{"formula": "monoclinic TeSO4", "sg": "Cc", "xc": "r²SCAN", "elastic tensor component C46 [GPa]": -9.3}
{"formula": "monoclinic Na3BiCl6", "sg": "C2", "xc": "r2SCAN shifted to the HSE06 gap + spin-orbit coupling", "E_onset (direct absorption, α = 1/μm) [eV]": 3.95, "calculated onset–gap separation (E_onset − E_gap) [eV]": 0.04, "E_onset (direct absorption, α = 10/μm) [eV]": 3.95, "absorption coefficient at 589 nm from direct transitions [per μm]": 0.00, "η_max of an ideal 0.5 μm thick solar cell (direct transitions only) [%]": 0.0}
{"formula": "rhombohedral NiMn3O8", "sg": "R-3m", "xc": "r2SCAN+U", "electron DOS effective mass [m_e]": 3.0, "conduction band effective density of states Nc at 300 K [per cm³]": 1.3e+20, "energy separation to the next conduction band of the same spin [eV]": 0.16, "effective mass of holes [m_e]": 5.3, "valence-band density-of-states effective mass [m_e]": 14, "Nv at 300 K [per cm³]": 1.3e+21}
{"formula": "triclinic BaAgF5(0 1 0)", "sg": "P-1", "case": "t_film = 13.5 Å", "xc": "r²SCAN", "mean nearest-neighbour distance [angstrom]": 2.090, "z_max − z_min of the slab's atomic positions [angstrom]": 12.99, "shortest interatomic distance [angstrom]": 1.879}
{"formula": "monoclinic Ba4SiBr4", "sg": "C2/m", "xc": "r2SCAN+rVV10", "valence-band separation Ev1 − Ev2 [eV]": 0.16}
{"formula": "trigonal ordered Ta0.25Nb0.75V2", "sg": "P3m1", "xc": "r²SCAN", "orbital-resolved DOS at EF for Ta 5d (eV⁻¹ per Ta atom)": 0.52, "orbital-resolved DOS at EF for Nb 4d (eV⁻¹ per Nb atom)": 0.45, "orbital-resolved DOS at EF for V 3d (eV⁻¹ per V atom)": 0.80}
{"formula": "alpha-lead monoxide", "sg": "P4/nmm", "xc": "rev-vdW-DF2", "frequency of the lowest Γ-point optical mode (negative values denote imaginary frequencies) [1/cm]": 81.73, "average κL at 300 K [W/m·K]": 6.878, "lattice thermal conductivity κ⊥ (normal to c) at 300 K [W/m·K]": 9.623, "c-axis component of the lattice thermal conductivity tensor at 300 K [W/m·K]": 1.389, "directionally averaged lattice thermal conductivity at 300 K without isotope scattering [W/m·K]": 6.886, "lab value": "PbO (phase not stated): thermal conductivity = 2.77 W/(m K) (ceramic, 311 K, not fully dense, bulk density 7.98 g/cm3, high vacuum apparatus), thermal conductivity = 2.77 W/(m K) (ceramic, 310.9 K, bulk density 7.98 g/cm3)"}
{"formula": "monoclinic YRuO4", "sg": "P21/c", "xc": "r²SCAN", "E_above_hull [meV atom⁻¹]": 0.0, "cohesive energy (E_coh) [eV atom⁻¹]": 5.93, "crystallographic density Dx [g/cm3]": 5.88}
{"formula": "triclinic ZnV2O2F8", "sg": "P-1", "xc": "r2SCAN+rVV10", "avg. Bader charge (Zn) [e]": 1.58, "avg. Bader charge (V) [e]": 2.44, "avg. Bader charge (O) [e]": -0.60, "avg. Bader charge (F) [e]": -0.66}
{"formula": "tetragonal Sr2CaPt4Ge3", "sg": "P-4m2", "xc": "r²SCAN", "shortest Pt–Ge distance [angstrom]": 2.46, "shortest Ca–Pt distance [angstrom]": 2.77, "shortest Sr–Pt distance [angstrom]": 3.32}
{"formula": "monoclinic RbKVSeS2", "sg": "C2/m", "xc": "r2SCAN + spin-orbit coupling", "SOC-induced valence-band spin splitting [meV]": 0.00, "valence-band spin-splitting coefficient α [eV Å]": 0.00, "conduction-electron spin splitting [meV]": 0.00, "coefficient α of the linear-in-k spin splitting in the conduction band [eV Å]": 0.00}
{"formula": "tetragonal strontium hafnate", "case": "vacancy on the oxygen sublattice (V_O), 4a position (0, 0, 0.25), optimal growth conditions for forming this defect", "xc": "r2SCAN with HSE06 band edges", "remark": "further charges may be stable; The perfect crystal gains by a distortion that a defect or a carrier set off in another calculation, so it is probably unstable at 0 K, and these numbers are for the undistorted form", "formation energy ΔEf with the Fermi level at the center of the bandgap [eV]": -1.02}